tetragonal AuP<sub>5</sub>S<sub>4</sub>Y<sub>10</sub> [P4/mmm] | DFT (r2SCAN) | energy width of the hyperbolic regime: 0.00 eV | CIELAB chroma C*<sub>ab</sub>: 9 | CIE 1976 lightness (L*): 54 | color coordinate a*: -2 | color coordinate b*: -8 | minimum principal-axis plasma energy ħω_p,min: 2.25 eV